1. amorphous O0.6In0.4, point defect Ge_In, mean over sites, Fermi level at the valence band's top, against Ge and tetragonal In: r2SCAN (remark: the same calculation in HSE06 failed its lab check; a learned potential made the glass; only 1 of 6 sites gave a value) defect formation energy E_f in the 0 charge state 1.49 eV, defect formation energy E_f in the -1 charge state 2.78 eV
2. amorphous Ga2O3, Al on Ga's site, mean over sites, Fermi level at the valence band's top, against fcc Al and α-Ga: r2SCAN (remark: the same calculation in HSE06 failed its lab check; a learned potential made the glass) defect formation energy E_f in the +1 charge state -2.88 eV, defect formation energy E_f in the 0 charge state -2.93 eV